Calculated properties

Crystal & Symmetry & Case & measured & Functional & Remark & Result \\
\hline
monoclinic InBiNa2Te4 & P2/m & - & - & r²SCAN & - & average distance from the Te site to its 6 nearest neighbors 3.171 Å \\
orthorhombic Sn3K4Se8 & Ccce & - & - & r²SCAN & - & magnetic moment per atom 0.00 μB/atom \\
tetragonal CoV7 & I4/mmm & - & - & r²SCAN & - & elastic stiffness C33 275 GPa; elastic stiffness C44 46.9 GPa; elastic stiffness C66 99.3 GPa \\
cubic NbTaCs6Te8 & P-43m & - & - & r²SCAN & - & E_form -1.02 eV per atom \\
Zn2SnSiN4 & Pmn21 & (010) surface & - & r2SCAN+rVV10 & - & γ_surf 1.43 J m-2 \\
P-6m2 TaN(10-10) on R3c LiNbO3(11-20) & - & - & - & r2SCAN+rVV10 & this method failed a lab check: work of separation & interfacial work of separation 1.88 J m-2 \\
hexagonal BaGeSi3O9 & P-6c2 & - & - & r²SCAN & - & energy above the hull (EAH) 0.0 meV atom⁻¹; cohesion energy 6.12 eV per atom; density 4.03 g/cm³ \\
MgW2Ir3 & P4/mmm & - & - & r²SCAN & - & average Bader charge of Mg 1.59 e; average Bader charge of W 1.01 e; average Bader charge of Ir -1.20 e \\
La2Ti2O7 & P21 & Ho on La's site, site 2a at 0.28 0.1 0.61 & - & HSE & - & spectral width of the emission at T = 300 K (h⁺ capture, initial q = -1) 0.68 eV \\
Fr2PdH6 & Fm-3m & - & - & optB86b-vdW & - & ν_VRH 0.345; vL (polycrystal) 2.022 km/s; transverse elastic wave velocity in the polycrystal 0.983 km/s; elastic Debye temperature θD 120.2 K \\
triclinic In2ZnTe2S2 & P1 & 600 K & - & r2SCAN+rVV10 & - & 100 × F_cubic/F_harmonic at classical thermal displacements 28; percentage contribution of four-phonon processes to the scattering of heat-carrying phonons 19; coherence contribution to lattice thermal conductivity in percent 3 \\
tetragonal BiGaPd2Zr2 & I-42d & - & - & r²SCAN & - & me* 0.64 m0 \\
ZnPaBr6 & C2/m & - & - & r2SCAN+rVV10 & - & energy above the hull (EAH) 71 meV atom⁻¹; cohesion energy 3.54 eV per atom; density 5.20 g/cm³; formation energy with SOC -1.358 eV per atom \\
tetragonal GaFe5P & P4/mmm & - & - & r²SCAN & - & EFG Vzz (Ga) 0.21 ×10²¹ V/m²; EFG asymmetry (Ga) 0.00; magnitude of CQ(Ga) 0.879 MHz; highest Ga NQR frequency 0.440 MHz; EFG Vzz (P) 2.94 ×10²¹ V/m²; EFG asymmetry (P) 0.00 \\
orthorhombic GaRh5Sc6 & Immm & - & - & r²SCAN & - & reflectance at 450 nm 31 %; reflectance at 550 nm 38 %; reflectance at 633 nm 55 %; reflectance at 650 nm 58 % \\
hexagonal CuYbSb & P63/mmc & - & - & r²SCAN & - & reflectance at 450 nm 52 %; reflectance at 550 nm 54 %; reflectance at 633 nm 49 %; reflectance at 650 nm 47 % \\
orthorhombic InMg2SbN4 & Pmn21 & In(Sb) & - & r2SCAN with HSE06 band edges & - & unpaired electron number in the q = +4 state 0.00; unpaired electron number in the q = +3 state 1; unpaired electron number in the q = +2 state 0.00; unpaired electron number in the q = 0 state 2; unpaired electron number in the q = -1 state 1; unpaired electron number in the q = -2 state 0.00 \\
trigonal AgIrNa2H6 & P-3m1 & - & - & r²SCAN & - & shortest Ir–H distance 1.67 Å; shortest Ag–H distance 2.23 Å; shortest Na–H distance 2.40 Å \\
TiPd3Au4 & Immm & - & - & r²SCAN & - & elastic stiffness C44 37.9 GPa; elastic stiffness C55 64.7 GPa; elastic stiffness C66 83.7 GPa \\
NaAlSi3O8 & P-1 & holes & - & r2SCAN+SOC & The holes are so heavy that they may hop rather than move in bands, which the calculation assumes & S at carrier concentration 1e+18 cm⁻³ and T = 300 K 734 μV K⁻¹; S at carrier concentration 1e+19 cm⁻³ and T = 300 K 535 μV K⁻¹; S at carrier concentration 1e+20 cm⁻³ and T = 300 K 338 μV K⁻¹; S at carrier concentration 1e+21 cm⁻³ and T = 300 K 146 μV K⁻¹ \\
monoclinic Mg3CaGeN4 & Cm & Co(Mg), 2a site at x = 0.34, y = 0, z = 0.54, in equilibrium with the competing phases the host would decompose into & - & r2SCAN with HSE06 band edges & further charges may be stable & E_form (EF at midgap) 1.07 eV \\
tetragonal CuMgSc2 & P4/mmm & - & - & r²SCAN & - & volume-normalized absorption cross section of a small nanosphere in water (400–700 nm) 29 μm²/μm³; volume-normalized absorption cross section of a small nanosphere in water (700–1350 nm) 6.3 μm²/μm³ \\
orthorhombic Mn2N & Pnnm & (001) biaxial strain, ε = +2% & unstrained Mn2N (orthorhombic, Pbcn): ordered moment = 1.6 μB (for Mn, 120 K) & WC & - & DOS near EF (about ±0.2 eV) 0.617 states/eV per atom; spin polarization P close to the Fermi level -17.51 %; maximum spin magnetic moment on a single atom 2.293 μ_B \\
tetragonal LiUO2(AsO4)·4H2O & P4/n & - & - & r2SCAN+rVV10 & - & EFG Vzz (Li) 0.098 ×10²¹ V/m²; EFG asymmetry (Li) 0.00; magnitude of CQ(Li) 0.095 MHz; highest Li NQR frequency 0.047 MHz; EFG Vzz (U) 94.4 ×10²¹ V/m²; EFG asymmetry (U) 0.00 \\